{"compound": "As2Te2Se", "space_group": "Immm, no. 71", "method": "vdW-DF-cx", "unit-cell volume (Z = 2) [Å³]": 258.6}